HSE03 run on hexagonal In3Zr4 in P6/mmm finished: volume of the conventional unit cell = 154.8 Å³, number of atoms in the cell = 7
rVV10 run on CO2 in Pa-3 (remark: doubtful: two programs disagree under rVV10) finished: volume of the conventional unit cell = 166.9 Å³, number of formula units Z = 4